Simulation summary

Q: What does PBE+D3(BJ) give for HfTe₂ (space group P-3m1, No. 164)?
A: The volume of the unit cell is 85.65 Å³ and the number of formula units Z is 1.

Q: What does PBE0 give for HeSiO₂ (space group I-42d, No. 122)?
A: The unit cell volume is 201.8 Å³, the number of atoms in the cell is 16 and the volume per atom is 12.61 Å³.

Q: What does r2SCAN give for CaCo₂Si₂ (space group I4/mmm, No. 139)?
A: The volume of the conventional unit cell is 147.8 Å³, the number of formula units Z is 2 and the volume per atom is 14.78 Å³.

Q: What does r2SCAN give for Pb₄Sn₃Se₇ (space group R3m, No. 160)?
A: The cell volume V (hexagonal axes) is 1199 Å³ and the number of atoms in the cell is 42.

Task: estimate the SevenNet-0 (machine-learned potential) result for AgInSn₃ (space group C2/m, No. 12).
Answer: unit cell volume 543.3 Å³ and number of atoms in the cell 20

Task: estimate the r2SCAN result for Zr4Ta4CuAu3 (space group I4mm).
Answer: cell volume V (24 atoms) 451.1 Å³

Task: estimate the r2SCAN result for C54 TiGe2 (space group Fddd).
Answer: unit-cell volume 379.9 Å³ and number of formula units Z 8

Q: What does PBEsol give for ZnGa₂SSe₃ (space group P1, No. 1)?
A: The conventional cell volume is 160.4 Å³ and the number of atoms in the cell is 7.

Task: estimate the vdW-DF-cx result for ThSe₃ (space group P2₁/m, No. 11).
Answer: unit-cell volume (Z = 2) 227.0 Å³ and volume per atom 28.37 Å³

Q: What does SCAN+rVV10 give for Mg₂HfPb (space group P4/mmm, No. 123)?
A: The conventional cell volume is 84.27 Å³ and the number of atoms in the cell is 4.

Q: What does AM05 give for galena (PbS)?
A: The unit cell volume (8 atoms) is 207.7 Å³.

Q: What does r2SCAN+U give for LiLa₂NbO₆ (space group P2₁/c, No. 14)?
A: The unit cell volume is 258.0 Å³ and the number of atoms in the cell is 20.

Q: What does r2SCANh give for chalcopyrite CuGaS2 (space group I-42d)?
A: The unit-cell volume is 297.4 Å³ and the number of atoms in the cell is 16.

Q: What does WC give for Ti2GeO6 (space group C222)?
A: The unit cell volume (18 atoms) is 340.2 Å³.

Task: estimate the PBEsol result for W₃Rh₅ (space group Amm2, No. 38).
Answer: unit cell volume 226.6 Å³, number of atoms in the cell 16 and volume per atom 14.16 Å³

Task: estimate the HSE06 result for W2VC3 (space group Cm).
Answer: volume of the conventional unit cell (Z = 2) 118.6 Å³

Task: estimate the r2SCAN result for La₃CuAu (space group Cmcm, No. 63).
Answer: volume of the unit cell (Z = 4) 567.6 Å³

Task: estimate the HSE06 result for La₂TaO₄(PO₄) (space group P2₁, No. 4).
Answer: cell volume 332.2 Å³, number of formula units Z 2 and volume per atom 13.84 Å³

Q: What does PBEsol give for L12 Cu₃Al?
A: The unit-cell volume (4 atoms) is 47.93 Å³ and the volume per atom is 11.98 Å³.

Q: What does PBE give for ZnCN2 (space group R-3m)?
A: The volume of the conventional unit cell (hexagonal axes, 12 atoms) is 131.9 Å³.

Q: What does r2SCAN give for zinc-blende AlP (space group F-43m)?
A: The cell volume (8 atoms) is 163.9 Å³.

Q: What does r2SCAN+U+rVV10 give for FeIrBr₆ (space group P-31c, No. 163)?
A: The unit cell volume (Z = 2) is 425.1 Å³.

Q: What does r2SCAN give for TiAg (space group P4/nmm, No. 129)?
A: The unit cell volume (4 atoms) is 68.52 Å³ and the volume per atom is 17.13 Å³.

Task: estimate the r2SCAN result for Li11Ga4C24 (space group P-3m1).
Answer: unit cell volume (Z = 1) 413.0 Å³